Crystal, Symmetry, System, Method, Calculated minimum direct band gap [eV]
SrCaPd2O6, Amm2, -0.8% uniaxial strain along [010], LAK, 1.090